First-principles data

Formula  Symmetry  Method  Bare plasma frequency ω<sub>pl</sub> [eV]  rms Fermi velocity ⟨v_F²⟩^(1/2) [×10⁵ m/s]  Figure of merit ρ<sub>0λ</sub> [×10⁻¹⁶ Ω m²]  Minimum plasma frequency [eV]  Maximum plasma frequency [eV]  ρ<sub>0λ</sub> along the best axis [×10⁻¹⁶ Ω m²]
NiIr<sub>2</sub>O<sub>6</sub>  P4<sub>2</sub>/mnm  r2SCAN+U  1.47  1.81  46.6  1.02  1.65  38.7
Au<sub>3</sub>Zn<sub>2</sub>Al<sub>2</sub>  C2/m  r²SCAN  7.15  10.7  10.8  6.48  8.00  8.94
Pd5Pt6Sb  Immm  r²SCAN  4.02  2.81  9.83  3.72  4.29  8.88
FeNi4Al5  P4/mmm  r²SCAN  4.39  4.67  12.9  3.68  4.71  11.4
CaY2Zn6  P6/mmm  r²SCAN  4.16  4.78  15.0  3.09  5.73  8.63
Ca<sub>8</sub>ZnIn<sub>2</sub>  C2/m  r²SCAN  1.62  3.04  63.0  1.34  1.92  49.0
Pd3AuSn2  Pmc21  r²SCAN  5.35  7.94  14.2  4.74  6.12  11.4
Sc4SnC2S  P-6m2  r²SCAN  3.69  6.80  28.3  0.25  4.52  18.9
InF  P4/nmm  r2SCAN+rVV10  2.31  7.07  67.3  1.91  2.48  61.7
Ba<sub>2</sub>CaZn<sub>3</sub>  Cmmm  r²SCAN  3.08  3.98  21.9  2.79  3.27  18.9
Ca<sub>2</sub>In<sub>3</sub>Ga<sub>2</sub>  C2/m  r²SCAN  5.12  7.65  15.1  3.96  5.89  12.2
Ga14AlSn  P4/mmm  r²SCAN  10.44  14.4  6.89  10.20  10.92  6.36
Ca<sub>2</sub>RuGa<sub>6</sub>  P-3m1  r²SCAN  3.80  6.00  21.4  3.69  4.03  18.4
Y<sub>3</sub>Fe<sub>2</sub>Ru<sub>4</sub>  P-1  r²SCAN  2.92  2.65  16.8  2.33  3.55  11.6
Sc<sub>4</sub>Pd<sub>3</sub>  R-3m  r²SCAN  3.74  3.83  14.2  3.58  3.81  13.7
Sr<sub>2</sub>GaN  Pnma  r2SCAN+rVV10  1.54  2.48  55.4  1.38  1.69  52.0
SrPtCu<sub>2</sub>  R3m  r²SCAN  4.93  7.35  15.5  3.44  5.53  12.6
Zn<sub>3</sub>In<sub>4</sub>  P6/mmm  r²SCAN  8.14  12.9  10.2  8.02  8.38  10.0
MoNiSi  Pnma  r²SCAN  2.08  1.94  23.4  1.62  2.37  17.3
Y<sub>2</sub>CoRh  Amm2  r²SCAN  2.11  3.20  38.2  1.75  2.56  27.0
Ag<sub>2</sub>Au<sub>9</sub>Ga<sub>4</sub>  P-3m1  r²SCAN  6.61  9.69  11.6  4.51  7.44  9.59
V<sub>3</sub>Rh<sub>3</sub>Ir<sub>2</sub>  Immm  r²SCAN  4.64  3.77  9.79  3.29  5.22  7.87
HoCuP<sub>2</sub>  P4/nmm  r²SCAN  5.34  10.1  19.1  1.25  6.48  13.0
Mg<sub>2</sub>ZrPd<sub>2</sub>  Cmmm  r²SCAN  5.75  5.98  9.89  5.39  6.14  9.08